Crystal & Space group & System & Theory & ESS − EV (filled surface states) [eV] & Isotropic surface stress f (tensile positive) [N/m] \\
\hline
CuS2ScSeSn (010) surface & Cmcm & top layer Sn, then 2 S & r2SCAN & 0.12 & 0.4 \\